Computed values

compound & space group & functional & result \\
\hline
RbScO2 & P4/nmm & DFT-r2SCAN & unit cell volume (8 atoms) 141.2 Å³; volume per atom 17.65 Å³ \\
Ga2Al2P3As & Amm2 & GFN1-xTB (tight binding) & cell volume V 352.6 Å³; number of formula units Z 2 \\
Mg3B2O2 & R-3m & r2SCAN+rVV10 & unit-cell volume (hexagonal axes) 197.2 Å³; number of formula units Z 3 \\
PtCo$_{3}$GeSi$_{3}$ & Pm, No. 6 & DFT-PBEsol & cell volume 100.7 Å³; number of atoms in the cell 8; volume per atom 12.58 Å³ \\
rock-salt SnS & Fm-3m & MACE-MPA-0 (machine-learned potential) & unit-cell volume (8 atoms) 201.1 Å³ \\
Li$_{8}$HfO$_{6}$ & R-3, No. 148 & DFT-PBEsol & volume of the conventional unit cell (hexagonal axes, Z = 3) 393.1 Å³; volume per atom 8.737 Å³ \\
SnGe$_{4}$S$_{5}$ & I4/mmm, No. 139 & MACE-MPA-0 (machine-learned potential) & conventional cell volume 432.7 Å³; number of formula units Z 2; volume per atom 21.64 Å³ \\
RbZnGaBr$_{6}$ & P312, No. 149 & DFT-PBEsol & unit-cell volume 293.4 Å³; number of formula units Z 1 \\
SnMoSSe$_{3}$ & P3m1, No. 156 & rVV10 & volume of the conventional unit cell (Z = 1) 139.3 Å³ \\
Ca$_{2}$SeS & P4/nmm, No. 129 & DFT-r2SCAN & unit cell volume 197.0 Å³; number of formula units Z 2; volume per atom 24.63 Å³ \\
CuReO$_{4}$ & C2/c, No. 15 & DFT-r2SCAN & unit cell volume 292.3 Å³; number of atoms in the cell 24 \\
SrAtF & P4/nmm, No. 129 & r2SCAN+rVV10 & unit cell volume 168.7 Å³; number of formula units Z 2 \\
InGa$_{2}$AlP$_{4}$ & I-4, No. 82 & DFT-HSE06 & unit cell volume 345.5 Å³; number of atoms in the cell 16 \\
Ni2B & I4/mmm & MACE-MPA-0 (machine-learned potential) & cell volume 56.64 Å³; number of atoms in the cell 6 \\
Y$_{2}$PdMn$_{3}$Al$_{4}$ & P-4m2, No. 115 & HSE12 & unit cell volume 198.2 Å³; number of formula units Z 1 \\
Cs$_{2}$Cd$_{3}$S$_{4}$ & Ibam, No. 72 & DFT-r2SCAN & volume of the unit cell 2146 Å³; number of atoms in the cell 72 \\
Li$_{2}$TaNbO$_{6}$ & R3, No. 146 & DFT-HSE06 & volume of the conventional unit cell (hexagonal axes) 315.3 Å³; number of formula units Z 3 \\
Fe$_{2}$InSe$_{2}$ & I4/mmm, No. 139 & PET-OMat-S (machine-learned potential) & volume of the conventional unit cell (10 atoms) 204.8 Å³ \\
MgCd$_{2}$Sc$_{6}$Ga$_{3}$ & C2/m, No. 12 & DFT-PBEsol & unit-cell volume (Z = 2) 472.7 Å³; volume per atom 19.69 Å³ \\
MgHgSnPbP$_{4}$ & I-4, No. 82 & DFT-HSE06 & unit cell volume (16 atoms) 412.8 Å³; volume per atom 25.80 Å³ \\
SnTi$_{3}$C$_{2}$Ge$_{2}$ & Pmm2, No. 25 & DFT-HSE06 & volume of the unit cell (8 atoms) 145.5 Å³ \\
Pd$_{2}$Ni$_{4}$ZnCd$_{5}$ & I4/mmm, No. 139 & HSE12s & unit cell volume 362.2 Å³; number of formula units Z 2; volume per atom 15.09 Å³ \\
SrCuSb & P6$_{3}$/mmc, No. 194 & r2SCAN+D3(BJ)-ATM & conventional cell volume (6 atoms) 153.9 Å³; volume per atom 25.65 Å³ \\
tetragonal BaO$_{2}$ & - & BLYP & volume of the unit cell 106.8 Å³; number of formula units Z 2 \\